{"compound": "Ca₂ScPt₇P₃", "space_group": "I4̄m2, No. 119", "method": "r2SCAN", "cell volume (26 atoms) [Å³]": 443.0, "volume per atom [Å³]": 17.04}